{"compound": "zinc-blende AlP", "space_group": "F-43m", "system": "C on P's site, in the growth that favours it most", "method": "r2SCAN with HSE06 band edges", "ΔE_f(q = 0) with the Fermi energy at the VBM [eV]": 2.23, "ΔE_f(q = -1) with the Fermi energy at the VBM [eV]": 2.37}
{"compound": "Zn7MgO8", "space_group": "Cm, no. 8", "system": "Li incorporated on the Zn sublattice (Li_Zn), 2a site at x = 0.58, y = 0, z = 0.67, growth conditions giving the lowest defect formation energy", "method": "r2SCAN with HSE06 band edges", "remark": "further charges may be stable", "ΔE_f(q = +1) with the Fermi energy at the VBM [eV]": 2.07, "ΔE_f(q = 0) with the Fermi energy at the VBM [eV]": 1.62, "ΔE_f(q = -1) with the Fermi energy at the VBM [eV]": 2.19}
{"compound": "LiTa3O8", "space_group": "C2/c", "system": "interstitial O, in the growth that favours it most", "method": "r2SCAN with HSE06 band edges", "ΔE_f(q = +2) with the Fermi energy at the VBM [eV]": 0.11, "ΔE_f(q = +1) with the Fermi energy at the VBM [eV]": 1.25, "ΔE_f(q = 0) with the Fermi energy at the VBM [eV]": 3.02, "ΔE_f(q = -2) with the Fermi energy at the VBM [eV]": 7.79}
{"compound": "wurtzite-stannite SnZnCu2S4", "system": "Sn on the Zn site (Sn_Zn), under the most favorable growth conditions for the defect", "method": "r2SCAN with HSE06 band edges", "remark": "further charges may be stable", "ΔE_f(q = +2) with the Fermi energy at the VBM [eV]": 0.10, "ΔE_f(q = +1) with the Fermi energy at the VBM [eV]": 0.58, "ΔE_f(q = 0) with the Fermi energy at the VBM [eV]": 1.27}
{"compound": "TlSbP2S6", "space_group": "P21, no. 4", "system": "As incorporated on the S sublattice (As_S), 2a site at x = 0.17, y = 0.41, z = 0.52, growth conditions giving the lowest defect formation energy", "method": "r2SCAN+rVV10 with HSE06 band edges", "ΔE_f(q = -1) with the Fermi energy at the VBM [eV]": 1.65, "ΔE_f(q = -2) with the Fermi energy at the VBM [eV]": 3.91, "ΔE_f(q = -3) with the Fermi energy at the VBM [eV]": 6.19}
{"compound": "stillwellite-type BaBPO5", "system": "Ba-site vacancy (V_Ba), under the most favorable growth conditions for the defect", "method": "r2SCAN with HSE06 band edges", "ΔE_f(q = +2) with the Fermi energy at the VBM [eV]": 3.70, "ΔE_f(q = +1) with the Fermi energy at the VBM [eV]": 4.02, "ΔE_f(q = -1) with the Fermi energy at the VBM [eV]": 4.84, "ΔE_f(q = -2) with the Fermi energy at the VBM [eV]": 6.91}
{"compound": "Sr3SbBO3", "space_group": "P63/mmc, no. 194", "system": "Li incorporated on the Sr sublattice (Li_Sr), defect at 4f (1/3, 2/3, 0.61), optimal synthesis conditions for its formation", "method": "r2SCAN with HSE06 band edges", "remark": "further charges may be stable", "ΔE_f(q = 0) with the Fermi energy at the VBM [eV]": 0.94, "ΔE_f(q = -1) with the Fermi energy at the VBM [eV]": 1.97}
{"compound": "CuMgAs", "space_group": "P4/nmm, no. 129", "system": "Cu-site vacancy (V_Cu), under the most favorable growth conditions for the defect", "method": "r2SCAN with HSE06 band edges", "remark": "Its formation energy is below zero at every Fermi level, so either the crystal takes up this defect in bulk, or a competing phase that would limit it isn't listed", "ΔE_f(q = 0) with the Fermi energy at the VBM [eV]": -0.25, "ΔE_f(q = -1) with the Fermi energy at the VBM [eV]": -0.25}
{"compound": "SnCdAg2SeS3", "space_group": "Cm, no. 8", "system": "Ag-site vacancy (V_Ag), under the most favorable growth conditions for the defect", "method": "r2SCAN+rVV10 with HSE06 band edges", "ΔE_f(q = +1) with the Fermi energy at the VBM [eV]": 1.21, "ΔE_f(q = 0) with the Fermi energy at the VBM [eV]": 1.04, "ΔE_f(q = -1) with the Fermi energy at the VBM [eV]": 1.10}
{"compound": "HgZnS2", "space_group": "Cm", "system": "S on Hg's site, site 2a at 0 0 0, in the growth that favours it most", "method": "r2SCAN with HSE06 band edges", "remark": "further charges may be stable", "ΔE_f(q = +2) with the Fermi energy at the VBM [eV]": 0.84, "ΔE_f(q = +1) with the Fermi energy at the VBM [eV]": 0.93, "ΔE_f(q = 0) with the Fermi energy at the VBM [eV]": 1.64}
{"compound": "Ca2SrSe3", "space_group": "P-3m1, no. 164", "system": "Pr incorporated on the Ca sublattice (Pr_Ca), under the most favorable growth conditions for the defect", "method": "r2SCAN+rVV10 with HSE06 band edges", "ΔE_f(q = +1) with the Fermi energy at the VBM [eV]": -2.21, "ΔE_f(q = 0) with the Fermi energy at the VBM [eV]": 0.63}
{"compound": "Ba2MgB6O12", "space_group": "R-3", "system": "Cr on Mg's site, in the growth that favours it most", "method": "r2SCAN with HSE06 band edges", "remark": "further charges may be stable", "ΔE_f(q = -3) with the Fermi energy at the VBM [eV]": 20.79, "ΔE_f(q = -4) with the Fermi energy at the VBM [eV]": 28.55}
{"compound": "pre-perovskite TiPbO3", "space_group": "I4/m, no. 87", "system": "Pb on the Ti site (Pb_Ti), under the most favorable growth conditions for the defect", "method": "r2SCAN with HSE06 band edges", "remark": "further charges may be stable", "ΔE_f(q = 0) with the Fermi energy at the VBM [eV]": 1.23, "ΔE_f(q = -1) with the Fermi energy at the VBM [eV]": 3.60, "ΔE_f(q = -2) with the Fermi energy at the VBM [eV]": 5.70}
{"compound": "In2Ca3As4", "space_group": "Pnnm, no. 58", "system": "C incorporated on the As sublattice (C_As), Wyckoff position 4g (0.26, 0.57, 0), chemical potential limit giving the lowest defect formation energy", "method": "r2SCAN+rVV10 with HSE06 band edges", "ΔE_f(q = 0) with the Fermi energy at the VBM [eV]": 3.19, "ΔE_f(q = -1) with the Fermi energy at the VBM [eV]": 3.20}
{"compound": "Cu2ZnSnSe3S", "space_group": "P1", "system": "interstitial H, in the growth that favours it most", "method": "r2SCAN with HSE06 band edges", "ΔE_f(q = +1) with the Fermi energy at the VBM [eV]": 1.01, "ΔE_f(q = 0) with the Fermi energy at the VBM [eV]": 1.91, "ΔE_f(q = -1) with the Fermi energy at the VBM [eV]": 2.82}
{"compound": "GaInCu2O4", "space_group": "P-3m1, no. 164", "system": "interstitial H atom (H_i), under the most favorable growth conditions for the defect", "method": "r2SCAN with HSE06 band edges", "ΔE_f(q = +1) with the Fermi energy at the VBM [eV]": 0.56}
{"compound": "Cd2ZnSe3", "space_group": "Imm2", "system": "Li on Cd's site, in the growth that favours it most", "method": "r2SCAN+rVV10 with HSE06 band edges", "remark": "further charges may be stable", "ΔE_f(q = +1) with the Fermi energy at the VBM [eV]": 1.35, "ΔE_f(q = 0) with the Fermi energy at the VBM [eV]": 1.02, "ΔE_f(q = -1) with the Fermi energy at the VBM [eV]": 1.12}
{"compound": "Al4B6O15", "space_group": "R3", "system": "interstitial O, in the growth that favours it most", "method": "r2SCAN with HSE06 band edges", "ΔE_f(q = +1) with the Fermi energy at the VBM [eV]": 2.28, "ΔE_f(q = 0) with the Fermi energy at the VBM [eV]": 2.70, "ΔE_f(q = -1) with the Fermi energy at the VBM [eV]": 5.26, "ΔE_f(q = -2) with the Fermi energy at the VBM [eV]": 8.79}
{"compound": "C14H14BrNO5", "space_group": "P21, no. 4", "system": "C-site vacancy (V_C), Wyckoff 2a, (x, y, z) = (0.17, 0.65, 0.69), μ_i fixed by the compound's decomposition products", "method": "r2SCAN+rVV10 with HSE06 band edges", "ΔE_f(q = 0) with the Fermi energy at the VBM [eV]": 0.79}
{"compound": "NdTlS2", "space_group": "R-3m, no. 166", "system": "interstitial H atom (H_i), under the most favorable growth conditions for the defect", "method": "r2SCAN+rVV10 with HSE06 band edges", "ΔE_f(q = +1) with the Fermi energy at the VBM [eV]": 0.92, "ΔE_f(q = -1) with the Fermi energy at the VBM [eV]": 2.56}
{"compound": "NbLi3O4", "space_group": "P2/c, no. 13", "system": "N incorporated on the O sublattice (N_O), Wyckoff position 4g (0.27, 0.39, 0.5), chemical potential limit giving the lowest defect formation energy", "method": "r2SCAN with HSE06 band edges", "remark": "further charges may be stable", "ΔE_f(q = 0) with the Fermi energy at the VBM [eV]": 2.58, "ΔE_f(q = -1) with the Fermi energy at the VBM [eV]": 4.45}
{"compound": "NdBa2SbO6", "space_group": "R-3, no. 148", "system": "interstitial H atom (H_i), under the most favorable growth conditions for the defect", "method": "r2SCAN with HSE06 band edges", "ΔE_f(q = +1) with the Fermi energy at the VBM [eV]": -1.56, "ΔE_f(q = 0) with the Fermi energy at the VBM [eV]": 3.29, "ΔE_f(q = -1) with the Fermi energy at the VBM [eV]": 6.32}
{"compound": "hexagonal GaInO3", "space_group": "P63/mmc, no. 194", "system": "interstitial H atom (H_i), under the most favorable growth conditions for the defect", "method": "r2SCAN with HSE06 band edges", "ΔE_f(q = +1) with the Fermi energy at the VBM [eV]": -1.61, "ΔE_f(q = 0) with the Fermi energy at the VBM [eV]": 1.64}
{"compound": "C8H14ClGaN6S2", "space_group": "P-1, no. 2", "system": "Cl-site vacancy (V_Cl), reservoirs: phases into which the host would decompose", "method": "r2SCAN+rVV10 with HSE06 band edges", "ΔE_f(q = +1) with the Fermi energy at the VBM [eV]": -0.21, "ΔE_f(q = 0) with the Fermi energy at the VBM [eV]": 1.02, "ΔE_f(q = -1) with the Fermi energy at the VBM [eV]": 3.36}
{"compound": "bulk Janus 3R-MoSeS", "system": "Mo-site vacancy (V_Mo), under the most favorable growth conditions for the defect", "method": "r2SCAN+rVV10 with HSE06 band edges", "remark": "further charges may be stable", "ΔE_f(q = -4) with the Fermi energy at the VBM [eV]": 8.08}
{"compound": "ZnInAsTe", "space_group": "R3m", "system": "interstitial H, in the growth that favours it most", "method": "r2SCAN+rVV10 with HSE06 band edges", "remark": "further charges may be stable", "ΔE_f(q = +1) with the Fermi energy at the VBM [eV]": 1.24, "ΔE_f(q = -1) with the Fermi energy at the VBM [eV]": 3.10}
{"compound": "Ca3Ga2N4", "space_group": "C2/c", "system": "Ca on Ga's site, in the growth that favours it most", "method": "r2SCAN with HSE06 band edges", "remark": "further charges may be stable", "ΔE_f(q = 0) with the Fermi energy at the VBM [eV]": 2.59, "ΔE_f(q = -1) with the Fermi energy at the VBM [eV]": 3.26}
{"compound": "CsTbZnSe3", "space_group": "Cmcm", "system": "Tb vacancy, in the growth that favours it most", "method": "r2SCAN+rVV10 with HSE06 band edges", "remark": "further charges may be stable", "ΔE_f(q = -3) with the Fermi energy at the VBM [eV]": 5.89}
{"compound": "ZnCd2Se2S", "space_group": "Cmc21, no. 36", "system": "In incorporated on the Cd sublattice (In_Cd), under the most favorable growth conditions for the defect", "method": "r2SCAN+rVV10 with HSE06 band edges", "ΔE_f(q = +1) with the Fermi energy at the VBM [eV]": -1.26, "ΔE_f(q = 0) with the Fermi energy at the VBM [eV]": 0.74, "ΔE_f(q = -1) with the Fermi energy at the VBM [eV]": 3.34}
{"compound": "CdMgTe2", "space_group": "P3m1, no. 156", "system": "Li incorporated on the Cd sublattice (Li_Cd), under the most favorable growth conditions for the defect", "method": "r2SCAN+rVV10 with HSE06 band edges", "remark": "further charges may be stable", "ΔE_f(q = +1) with the Fermi energy at the VBM [eV]": 1.10, "ΔE_f(q = 0) with the Fermi energy at the VBM [eV]": 1.07, "ΔE_f(q = -1) with the Fermi energy at the VBM [eV]": 1.30}
{"compound": "MgCd3O4", "space_group": "Pmmm", "system": "interstitial Cd, in the growth that favours it most", "method": "r2SCAN with HSE06 band edges", "remark": "further charges may be stable", "ΔE_f(q = 0) with the Fermi energy at the VBM [eV]": 3.23}
{"compound": "Zn3CdS4", "space_group": "P-43m, no. 215", "system": "interstitial H atom (H_i), under the most favorable growth conditions for the defect", "method": "r2SCAN with HSE06 band edges", "ΔE_f(q = +1) with the Fermi energy at the VBM [eV]": 0.24, "ΔE_f(q = -1) with the Fermi energy at the VBM [eV]": 4.54}